First-principles data

AgIn₃Bi₂ [#63]; r2SCAN+rVV10; Bi 6s-band center vs. EF (occupied states) -10.76 eV; occupation n_6p per Bi atom 3.1; Bi 6p-band center vs. EF (occupied states) -2.98 eV
AuIn₂Te [#31]; r2SCAN+rVV10; Te 5s-band center vs. EF (occupied states) -11.62 eV; occupation n_5p per Te atom 4.3; Te 5p-band center vs. EF (occupied states) -3.28 eV
ZrFe₂BC [#63]; r²SCAN; C 2p-band center vs. EF (occupied states) -4.23 eV
Cu₃SnSe₃S [#8]; r²SCAN; Se 4p-band center vs. EF (occupied states) -3.46 eV; occupation n_3p per S atom 4.8; S 3p-band center vs. EF (occupied states) -4.03 eV
ScHf₂TiP₄ [#10]; r²SCAN; P 3p-band center vs. EF (occupied states) -4.07 eV
CaInBi [#62]; r2SCAN+rVV10; Bi 6p-band center vs. EF (occupied states) -2.44 eV
GaZr₂Te₄ [#12]; r2SCAN+rVV10; Te 5s-band center vs. EF (occupied states) -11.56 eV; occupation n_5p per Te atom 4.4; Te 5p-band center vs. EF (occupied states) -3.14 eV
Y₄SbAs₂ [#63]; r2SCAN+rVV10; As 4s-band center vs. EF (occupied states) -11.24 eV; occupation n_4p per As atom 3.9; As 4p-band center vs. EF (occupied states) -3.21 eV
RhSi₄As₄ [#1]; r²SCAN; As 4p-band center vs. EF (occupied states) -4.95 eV
Pt₂InTe₃ [#164]; r2SCAN+rVV10; Te 5s-band center vs. EF (occupied states) -12.15 eV; occupation n_5p per Te atom 4.1; Te 5p-band center vs. EF (occupied states) -4.01 eV
Zr2AsPS2 [Imm2]; r²SCAN; P 3p-band center vs. EF (occupied states) -2.97 eV; occupation n_3p per S atom 4.6; S 3p-band center vs. EF (occupied states) -3.37 eV
BaSn₃As₃ [#148]; r2SCAN+rVV10; As 4s-band center vs. EF (occupied states) -10.28 eV; occupation n_4p per As atom 3.9; As 4p-band center vs. EF (occupied states) -2.32 eV
CsYbInTe₃ [#63]; r2SCAN+rVV10; In 5s-band center vs. EF (occupied states) -7.24 eV; occupation n_5p per In atom 1.8; occupation n_5s per Te atom 1.7; Te 5s-band center vs. EF (occupied states) -11.79 eV; occupation n_5p per Te atom 4.6; Te 5p-band center vs. EF (occupied states) -3.16 eV
La2SnSb [Cmcm]; r2SCAN+rVV10; Sn 5p-band center vs. EF (occupied states) -1.96 eV; occupation n_5s per Sb atom 1.5; Sb 5s-band center vs. EF (occupied states) -8.80 eV; occupation n_5p per Sb atom 3.7; Sb 5p-band center vs. EF (occupied states) -2.00 eV
Ba₂La₂Bi₂P [#139]; r2SCAN+rVV10; Bi 6s-band center vs. EF (occupied states) -10.73 eV; occupation n_6p per Bi atom 4.3; Bi 6p-band center vs. EF (occupied states) -2.21 eV; occupation n_3p per P atom 3.9; P 3p-band center vs. EF (occupied states) -2.99 eV
CoInSb [#216]; r²SCAN; Sb 5s-band center vs. EF (occupied states) -9.78 eV; occupation n_5p per Sb atom 3.3; Sb 5p-band center vs. EF (occupied states) -3.86 eV
BaLa5Se6 [C2/m]; r2SCAN+rVV10; Se 4p-band center vs. EF (occupied states) -4.33 eV